MACE-MPA-0 (machine-learned potential) run on Sn4Si3C in P3m1, trigonal finished: minimum optical phonon frequency ω_min at the Γ point (imaginary modes negative) = 43.28 cm⁻¹
HSE06, on the structure from r²SCAN+rVV10, of the electrons alone, at long wavelengths run on RbErBeCl6 in P3 finished: HSE06-calculated refractive-index anisotropy Δn = 0.070, refractive index from the HSE06 hybrid functional = 1.584
r2SCAN meta-GGA run on PaNiAs in P-6m2 finished: reflectivity (450 nm) = 50 %, reflectivity (550 nm) = 52 %, reflectivity (633 nm) = 49 %, reflectivity (650 nm) = 47 %
HSE06 hybrid DFT run on Si–N glass (42.9 at.% Si and 57.1 at.% N), point defect Tl_Si, average over sites (remark: this method missed its lab check in oxides; a learned potential made the glass; only 3 of 6 sites gave a value; often inside a band) finished: vertical (Franck–Condon) -1 → -2 transition level above the VBM = 4.52 eV, -1 → -2 charge transition level below the conduction band bottom, atoms fixed in the relaxed structure of charge state -1 = -0.36 eV
r²SCAN+rVV10 run on PtTeSe on Bi2Se3 finished: adhesion energy = 15.0 meV/Å^2, interlayer separation = 3.25 Å, potential step due to the interface dipole = 0.0750 eV
r2SCAN meta-GGA run on Mn23B3C3 in R3m, rhombohedral finished: density of electronic states at εF = 0.59 per eV per atom
PBEsol+DMFT at 600 K with a fixed double counting run on perovskite AlTi3C finished: magnetic-ion share of the DMFT DOS at the gap edge where that share is smaller (0 if gapless or if a wide band sets the gap) = 0.00 %
r²SCAN+U+rVV10 run on CoBr2·4H2O in P21/c, monoclinic finished: Curie–Weiss θ = -2.5 K
r²SCAN+rVV10 run on AuAgCs2Cl6 in I4/mmm, tetragonal finished: E_above_hull = 0.0 meV atom⁻¹, atomisation energy per atom = 3.02 eV atom⁻¹, mass per unit volume = 4.57 g/cm3, ΔEf with SOC = -1.386 eV atom⁻¹
r2SCAN meta-GGA run on TaMgSrBaO6 in F-43m, cubic finished: average spin moment per O atom including induced moments = 0.17 μB
r2SCAN meta-GGA run on Pt9Pd2Fe in P4/mmm, tetragonal finished: absolute local spin moment on Fe including SOC = 3.55 μB
HSE06 hybrid DFT run on AgNi4Se8 in F-43m, cubic (remark: doubtful: the cells may be in different spin or electronic states, so their differences needn't come from the stated change) finished: volume = 20.2 Å³ per atom
GGA-PBEsol run on SnHfO4 in C2/m, monoclinic finished: minimum optical phonon frequency ω_min at the Γ point (imaginary modes negative) = 69.30 cm⁻¹
GFN1-xTB (tight binding) run on Ga2InBAs4 in R3m, rhombohedral, -2.4% (0001) biaxial strain finished: strain energy = 9.692 meV atom⁻¹, mean biaxial stress (tension positive) = -3.141 GPa
r²SCAN with HSE06 band edges run on Al7YN8 in Cm, monoclinic, point defect N_i finished: number of unpaired electrons in the +3 charge state = 0.00, number of unpaired electrons in the +2 charge state = 1, number of unpaired electrons in the +1 charge state = 0.00, number of unpaired electrons in the 0 charge state = 1, number of unpaired electrons in the -1 charge state = 0.00, number of unpaired electrons in the -3 charge state = 0.00
r²SCAN+rVV10 run on Si(110) (Fd-3m)/AlSb(110) (F-43m) junction finished: ideal work of separation = 1.71 J m⁻², shortest film–substrate distance = 2.40 Å, interface dipole potential step ΔV = 0.44 eV
r²SCAN+D3(BJ) run on C20H8S2 in P21/c, monoclinic, pressure: 6 GPa finished: theoretical band-gap energy = 1.97 eV
HSE06 hybrid DFT run on WSr3O6 in P21/c, monoclinic finished: theoretical direct gap Eg^dir = 4.75 eV, theoretical E_gap with SO coupling = 4.50 eV, theoretical minimum direct band gap with spin-orbit coupling = 4.70 eV
PET-OMAD-S (machine-learned potential) run on CsCdP in P63/mmc (remark: without LO-TO splitting) finished: maximum zone-center phonon frequency (no LO-TO splitting) = 265 cm⁻¹
r2SCAN meta-GGA run on Sn2Pd3Sr2 in C2/m, monoclinic finished: Pd 4d electron count per atom (filled states) = 9.5, Pd 4d-band center vs. EF (occupied states) = -2.85 eV, Sn 5s electron count per atom (filled states) = 1.5, Sn 5s-band center vs. EF (occupied states) = -7.44 eV, Sn 5p electron count per atom (filled states) = 3.2, Sn 5p-band center vs. EF (occupied states) = -2.48 eV
r2SCAN meta-GGA run on Sn2Ag2Si3P6 in I-42m, tetragonal finished: shear modulus μ = 37 GPa, Young's modulus of elasticity = 92 GPa
r2SCAN meta-GGA run on Au3YSi2 in C2/m, monoclinic, (010) slab, terminated by Au3YSi2 over Au3YSi2 finished: outward displacement of the outermost Y atoms relative to the slab centre = -0.26 Å
GGA-PBEsol run on Co2BaSi in P63/mmc, hexagonal, -1.2% (0001) biaxial strain (remark: doubtful) finished: lattice constant c = 11.08 Å
r2SCAN meta-GGA run on ZnMgSeS in P3m1, trigonal finished: largest longitudinal piezoelectric stress constant = 0.31 C/m², longitudinal piezoelectric d constant maximised over direction = 7.1 pC/N, highest shear-mode piezoelectric charge coefficient = 13.2 pC/N, hydrostatic d coefficient magnitude = 0.0 pC/N, piezoelectric voltage constant g33 maximized over crystal orientation = 94.8 mV m/N, square of the maximum thickness-mode electromechanical coupling factor = 1.5 %
r2SCAN meta-GGA run on SrPd2In5 in Immm finished: formation energy from the elements = -0.56 eV atom⁻¹
HSE06 + spin-orbit coupling run on SnSrBa in Pnma, orthorhombic finished: intrinsic electrical conductivity in the a direction divided by the relaxation time at room temperature = 0.0047 ×10¹⁸ per Ω m s, intrinsic electrical conductivity in the a direction divided by the relaxation time at 600 K = 0.31 ×10¹⁸ per Ω m s, intrinsic electrical conductivity in the a direction divided by the relaxation time at 900 K = 1.5 ×10¹⁸ per Ω m s, relaxation-time-normalized electrical conductivity of the undoped crystal parallel to the b axis at room temperature = 0.0020 ×10¹⁸ per Ω m s, relaxation-time-normalized electrical conductivity of the undoped crystal parallel to the b axis at 600 K = 0.14 ×10¹⁸ per Ω m s, relaxation-time-normalized electrical conductivity of the undoped crystal parallel to the b axis at 900 K = 0.75 ×10¹⁸ per Ω m s
GGA-PBEsol run on In4Al2P3As3 in Pmm2, neutral As-on-In antisite (site 3 of 4), 24-atom cell finished: theoretical widest band gap in the vicinity of the Fermi level = 0.250 eV, theoretical gap between the highest occupied and lowest unoccupied levels = 0.250 eV
r²SCAN+U+rVV10 run on CoC4O4·4H2O in C2/c, monoclinic finished: avg. Bader charge (Co) = 1.50 e, avg. Bader charge (H) = 0.63 e, avg. Bader charge (C) = 0.87 e, avg. Bader charge (O) = -1.26 e
r2SCAN meta-GGA run on GaCoSc2 in P4/mmm, tetragonal finished: elastic modulus c11 = 155 GPa, elastic modulus c12 = 61.6 GPa, elastic modulus c13 = 62.7 GPa, elastic modulus c33 = 149 GPa, elastic modulus c44 = 78.5 GPa, elastic modulus c66 = 74.3 GPa
r2SCAN meta-GGA run on Re12W17 in I-43m, cubic, dilute Cu impurity finished: dilute heat of solution of Cu = 0.64 eV, ΔH_sol(Cu) at saturation = 0.64 eV, relaxation volume of the Cu solute = -3.5 Å^3, enthalpy of solution at saturation relative to that from the pure element = 0.00 eV
HSE06 hybrid DFT run on Li6FeO4 in P42/nmc finished: theoretical band-gap energy = 2.92 eV
PET-OMat-S (machine-learned potential) run on tiemannite (HgSe), -2% (110) biaxial strain finished: minimum optical phonon frequency ω_min at the Γ point (imaginary modes negative) = 118.2 cm⁻¹